DFT results

Q: What does revTPSS give for half-Heusler GePdTi?
A: The energy relative to the Pnma structure is 196.7 meV/atom.

Q: What does r2SCAN+rVV10 give for C4H6N2O7SSr [P-1, #2]?
A: The computed layer band gap is 3.38 eV and the computed layer least direct gap is 3.39 eV.

Experimentally, Al2O3 (corundum (α), R-3c) has a bulk modulus of 254 GPa (300 K, ruby, 0.05 mol% Cr3+, to 9 GPa).
Q: What does r²SCAN give for Al2O3 [P-3m1]?
A: The bulk modulus is 184 GPa.

Q: What does GGA-PBEsol give for the (01-12) surface of NbCr2C2 [P-3m1] (no spin)?
A: The work function is 4.25 eV.

Experiment gives GaAs (F-43m) a static permittivity of 12.8 (zincblende).
Task: estimate the PBE+D3 result for zinc-blende GaAs [F-43m].
Answer: static dielectric constant 16.0

Q: What does PBEsol+DMFT at 600 K with a fixed double counting, paramagnetic give for Ni5CoS8 [R-3m] (double counting: fixed, bands: pbesol, kelvin: 600)?
A: The paramagnet's gap by DMFT is 0.0 eV, the mass enhancement by DMFT is 1.20, the electronic heat capacity coefficient γ by DMFT, per formula unit is 16.7 mJ/(mol K²), the paramagnet's largest lasting local moment along one axis by DMFT is 0.10 μB and the largest instantaneous local moment along one axis by DMFT is 1.32 μB.

Q: What does r²SCAN give for the P4RuSi4 (11-1) surface [P1, #1]?
A: The surface energy is 1.37 J/m2.

Task: estimate the GGA-PBEsol result for a substitutional Cl impurity at the Br site (next to 1 Mn) in Br4MnRb2 [I4/mmm, #139] (1 in 16).
Answer: computed widest gap near the Fermi level 2.007 eV and computed gap between filled and empty levels 2.007 eV

Task: estimate the r²SCAN result for CrGeO6Pd [P42nm, #102].
Answer: computed least direct gap 0.56 eV

Task: estimate the r2SCAN with HSE06 band edges result for a substitutional Li impurity at the Mg site in magnesium orthotellurate (Mg3TeO6) [R-3, #148].
Answer: transition level above valence band (0/-1) 1.73 eV and transition level below conduction band (0/-1) 3.37 eV

Task: estimate the r2SCAN + SOC result for electrons as charge carriers in rhombohedral pyrochlore La3O14Sb3Zn2.
Answer: highest power factor over relaxation time (300 K) 2.5 ×10¹⁰ W/(m K² s), highest power factor over relaxation time (600 K) 7.0 ×10¹⁰ W/(m K² s) and highest power factor over relaxation time (900 K) 12 ×10¹⁰ W/(m K² s)

Q: What does GGA-PBEsol give for WAlO4 [C2/m]?
A: The lowest optical phonon at the zone centre (negative if imaginary) is 155.5 cm⁻¹.